crystal, symmetry, theory, volume of the conventional unit cell (Z = 3) [Å³]
RuRe2O6 (ruthenium rhenium oxide), P321, r2SCAN, 280.0